According to r2SCAN, Mg2CoSi2 (magnesium cobalt silicide) (space group C2/m, monoclinic) has a cell volume V of 310.6 Å³, a number of atoms in the cell of 20 and a volume per atom of 15.53 Å³.

According to PET-OMat-S (machine-learned potential), TaTi3C4 (tantalum titanium carbide) (space group Cmmm, orthorhombic) has a unit cell volume (Z = 2) of 167.5 Å³ and a volume per atom of 10.47 Å³.

At the PET-OMat-S (machine-learned potential) level, Rb2ZrSb2 (space group Ibam) shows a cell volume V of 895.9 Å³ and a number of atoms in the cell of 20.

According to revPBE, CuS (copper(II) sulfide) (space group P42/mmc, tetragonal) has a volume of the conventional unit cell of 76.44 Å³, a number of formula units Z of 2 and a volume per atom of 19.11 Å³.

At the r2SCAN level, the Re-Ir-Ga-Al compound ReIrGa2Al2 (space group F222, orthorhombic) shows a unit cell volume (Z = 4) of 340.6 Å³.

According to PET-MAD-S 1.6 (machine-learned potential), Ba2ThCu2S5 (barium thorium copper sulfide) (space group C2/m, monoclinic) has a unit cell volume of 480.5 Å³ and a number of atoms in the cell of 20.

According to LDA, LaNiBN (space group P4/nmm, tetragonal) has a volume of the unit cell (8 atoms) of 99.02 Å³ and a volume per atom of 12.38 Å³.

According to r2SCAN, LaSc2GaO6 (lanthanum scandium gallium oxide) (space group R3, rhombohedral) has a cell volume V (hexagonal axes, 30 atoms) of 360.3 Å³.

At the r2SCAN level, half-Heusler ScPtSb shows a cell volume of 256.9 Å³ and a number of formula units Z of 4.

According to r2SCAN, Li3VO4 (lithium orthovanadate) (space group I4/mmm, tetragonal) has a unit cell volume of 128.5 Å³ and a number of formula units Z of 2.

At the PBEsol level, La2Ni2S (lanthanum nickel sulfide) (space group R-3m, rhombohedral) shows a unit cell volume (hexagonal axes) of 318.6 Å³ and a number of formula units Z of 3.

According to SevenNet-l3i5 (machine-learned potential), Ag3Cu2NiSb2 (silver copper nickel antimonide) (space group R3m, rhombohedral) has a unit cell volume (hexagonal axes) of 415.5 Å³ and a number of formula units Z of 3.

At the MACE-MPA-0 (machine-learned potential) level, rhombohedral bismuth ferrite (remark: not the ground state) shows a cell volume V (hexagonal axes) of 394.0 Å³, a number of formula units Z of 6 and a volume per atom of 13.13 Å³.

At the PET-OMAD-S (machine-learned potential) level, the Li-Zn compound LiZn3 (space group P63/mmc, hexagonal) shows a volume of the conventional unit cell of 108.0 Å³ and a number of formula units Z of 2.

At the r2SCAN+rVV10 level, Tl3O2 (thallium oxide) (space group P-3m1, trigonal) shows a unit cell volume (5 atoms) of 100.2 Å³ and a volume per atom of 20.03 Å³.

At the r2SCAN level, YCu3Si2 (yttrium copper silicide) (space group Cmmm, orthorhombic) shows a volume of the conventional unit cell (Z = 2) of 174.7 Å³.